Computed values

r²SCAN predicts that orthorhombic U4B3C5 in Pmm2 has a unit cell volume (Z = 1) of 139.1 Å³.
PET-OMat-S+D3(BJ) (machine-learned potential) predicts that cubic LiRbKSb in F-43m has a volume of the unit cell (16 atoms) of 569.9 Å³.
PBEsol gives Sn5Ge4Si in R3m a unit cell volume (hexagonal axes, 30 atoms) of 853.2 Å³.
PBEsol predicts that orthorhombic MgZnSe2 in Imma has a volume of the unit cell of 617.4 Å³ and a number of formula units Z of 8.
r2SCAN+rVV10 predicts that orthorhombic SnICl in Pnma has a cell volume V of 364.4 Å³ and a number of atoms in the cell of 12.
HSE06 predicts that MnFeF5 in P21/c has a unit cell volume of 371.8 Å³ and a number of formula units Z of 4.
WC predicts that tetragonal CrMnAl in I4mm has a cell volume V of 70.13 Å³ and a number of formula units Z of 2.
PBEsol predicts that NbAs in P-6m2 has a volume of the conventional unit cell (Z = 1) of 34.29 Å³.
MACE-MPA-0 (machine-learned potential) gives cubic Rh2SnPb3 in Pn-3m a unit-cell volume of 291.4 Å³, a number of formula units Z of 2 and a volume per atom of 24.28 Å³.
LDA predicts that 3R-WS2 in R3m has a volume of the conventional unit cell (hexagonal axes, 9 atoms) of 153.6 Å³ and a volume per atom of 17.06 Å³.
optB88-vdW predicts that rhombohedral Zn7S4Se3 in R3m has a volume of the conventional unit cell (hexagonal axes) of 921.0 Å³, a number of atoms in the cell of 42 and a volume per atom of 21.93 Å³.
r²SCAN gives orthorhombic Ta3W3Mo2 in Immm a cell volume V (Z = 2) of 263.9 Å³.
PBEsol predicts that tetragonal ZnS in P42/mnm has a volume of the unit cell (Z = 4) of 161.9 Å³.
LDA predicts that monoclinic Au2CdSiSe2STe in Cm (remark: doubtful: it relaxed to a cell whose proportions differ from the given one's by over 8%) has a unit-cell volume of 382.0 Å³ and a number of atoms in the cell of 16.
r2SCAN+D3(BJ) predicts that zinc blende AlAs in F-43m has a cell volume (8 atoms) of 181.1 Å³.
MACE-MPA-0 (machine-learned potential) gives orthorhombic Ti2Ni in Fmmm a conventional cell volume of 177.5 Å³ and a number of formula units Z of 4.
r²SCAN gives orthorhombic PdNiTe in Pnma a unit-cell volume (Z = 4) of 199.5 Å³.
r2SCAN+rVV10 predicts that CuZnAl4 in I41/amd has a cell volume V of 391.3 Å³ and a number of formula units Z of 4.
r²SCAN gives hexagonal Na3Sb in P63/mmc a conventional cell volume (8 atoms) of 232.2 Å³.
MACE-MPA-0 (machine-learned potential) predicts that monoclinic Cu2GaAlTe2Se2 in C2 has a cell volume V of 405.4 Å³, a number of formula units Z of 2 and a volume per atom of 25.34 Å³.
PET-OMat-S (machine-learned potential) gives rhombohedral Ga5AlN6 in R3 a cell volume V (hexagonal axes) of 416.2 Å³, a number of atoms in the cell of 36 and a volume per atom of 11.56 Å³.
PBE predicts that tetragonal CaSrTi2O6 in P4/mmm has a unit cell volume of 119.6 Å³ and a number of formula units Z of 1.
SCAN+rVV10 predicts that AgSb2S4 in R-3m has a unit-cell volume (hexagonal axes, Z = 3) of 464.2 Å³.
r²SCAN predicts that tetragonal BaSr2CoO5 in I4/mcm has a unit cell volume (Z = 4) of 552.2 Å³ and a volume per atom of 15.34 Å³.